tetragonal Cu2MoTe4 (I-42m, #121) by HSE06 hybrid DFT → calculated electronic band gap 0.80 eV
orthorhombic Ba2Pt (Pnnm, #58) by GGA-PBE → calculated electronic band gap 0.00 eV